At the r2SCAN level, Pd2Sr5 [C2/c, monoclinic] shows an energy above hull of 2 meV/atom, a cohesive energy of 2.86 eV/atom, a states at Fermi level of 0.55 per eV per atom, an unenhanced Sommerfeld coefficient of 9.03 mJ/(mol K²) and a density of 4.17 g/cm³.
According to PBEsol+DMFT, AgTi [P4/mmm, tetragonal] has an electronic heat capacity coefficient γ of 8.100 mJ/(mol K²).
At the PBEsol+DMFT level, CInTi2 MAX phase (under uniaxial strain of -0.75% in the [0001] direction) shows an electronic heat capacity coefficient γ of 3.148 mJ/(mol K²).
At the PBEsol+DMFT level, NbSnTaTe6 [Cm, monoclinic] shows an electronic heat capacity coefficient γ of 8.514 mJ/(mol K²).
According to r2SCAN, Ta2WZr [P4/mmm, tetragonal] has an energy above hull of 120 meV/atom, a cohesive energy of 7.33 eV/atom, a states at Fermi level of 1.34 per eV per atom, an unenhanced Sommerfeld coefficient of 12.64 mJ/(mol K²), a density of 14.2 g/cm³ and a formation energy with spin-orbit coupling of 0.060 eV/atom.
At the PBEsol+DMFT level, Nb4W5 [I4/mmm] (+1.2% uniaxial strain along [110]) shows an electronic heat capacity coefficient γ of 12.303 mJ/(mol K²).
According to r2SCAN, AgCu7 [P4/mmm, tetragonal] has an energy above hull of 57 meV/atom, a cohesive energy of 3.71 eV/atom, a states at Fermi level of 0.31 per eV per atom, an unenhanced Sommerfeld coefficient of 5.76 mJ/(mol K²) and a density of 9.41 g/cm³.
According to r2SCAN, Np2Pu3NbN6 [C2/m] has an energy above hull of 10 meV/atom, a cohesive energy of 6.02 eV/atom, a states at Fermi level of 0.44 per eV per atom, an unenhanced Sommerfeld coefficient of 12.4 mJ/(mol K²), a density of 13.48 g/cm³ and a formation energy with spin-orbit coupling of -1.562 eV/atom.
According to r2SCAN, Ir2RhSc4 [R-3m, rhombohedral] has an energy above hull of 6 meV/atom, a cohesive energy of 6.11 eV/atom, a states at Fermi level of 0.58 per eV per atom, an unenhanced Sommerfeld coefficient of 9.59 mJ/(mol K²), a density of 8.52 g/cm³ and a formation energy with spin-orbit coupling of -0.984 eV/atom.
According to r2SCAN, IrO6Sr3 [R-3, rhombohedral] has an isochoric heat capacity (50 K) of 39 J/(mol K), an isochoric heat capacity (100 K) of 96 J/(mol K), an isochoric heat capacity (200 K) of 168 J/(mol K), an isochoric heat capacity (298 K) of 203 J/(mol K), an isochoric heat capacity (600 K) of 236 J/(mol K) and an isochoric heat capacity (1000 K) of 244 J/(mol K).
According to LDA, YScS2 [P4/mmm] has a mean linear thermal expansion coefficient at 300 K of 11.57 10⁻⁶/K, a mean Grüneisen parameter at 300 K of 1.898, a heat capacity at constant pressure at 300 K of 93.24 J/(mol K) and an entropy at 298.15 K of 112.36 J/(mol K).
At the r2SCAN level, GaHoNi [Pnma, orthorhombic] shows an energy above hull of 0.0 meV/atom, a states at Fermi level of 0.56 per eV per atom, an unenhanced Sommerfeld coefficient of 3.96 mJ/(mol K²) and a density of 9.34 g/cm³.